Calculated properties

compound & symmetry & system & functional & remark & result \\
\hline
Ca4N2HCl & R-3m & - & r²SCAN & - & static dielectric constant 13.8 \\
junction between KNbO$_{3}$ and SrTiO$_{3}$ on a (001) SrTiO$_{3}$ substrate & - & - & a dielectric-dependent hybrid + spin-orbit coupling & - & hole barrier from the first layer into the second -0.245 eV; theoretical first layer's gap 2.98 eV; theoretical second layer's gap 3.45 eV \\
Cd2TeSe & P-4m2 & Li on Cd's site, in the growth that favours it most & r2SCAN+rVV10 with HSE06 band edges & - & formation energy with Fermi level at valence band top (charge +1) 1.75 eV; formation energy with Fermi level at valence band top (charge 0) 1.08 eV; formation energy with Fermi level at valence band top (charge -1) 1.14 eV \\
Ti$_{6}$MoRu$_{5}$ & Immm & - & r²SCAN & - & mean interband ε2 from 800 to 2500 nm 17 \\
Sr$_{2}$GeO$_{4}$ & Ama2 & - & r²SCAN & - & vibrational free energy (50 K) 58 meV/atom; vibrational free energy (100 K) 55 meV/atom; vibrational free energy (200 K) 41 meV/atom; vibrational free energy (298 K) 19 meV/atom; vibrational free energy (600 K) -85 meV/atom; vibrational free energy (1000 K) -280 meV/atom \\
CaCuGa & C2/m & - & r²SCAN & - & states at the Fermi level per eV per atom of its element (Ca 3d) 0.40; states at the Fermi level per eV per atom of its element (Cu 3d) 0.094; states at the Fermi level per eV per atom of its element (Ga 4s) 0.047; states at the Fermi level per eV per atom of its element (Ga 4p) 0.54 \\
Ag2Cr3NbS8 & C2 & - & HSE06 & - & theoretical band gap 0.51 eV \\
Fd$\bar{3}$m Si(110)/I$\bar{4}$2d AgGaS$_{2}$(110) interface & - & - & r2SCAN+rVV10 & this method missed its lab check & valence offset (film less substrate) 0.86 eV; conduction offset (film less substrate) 0.02 eV \\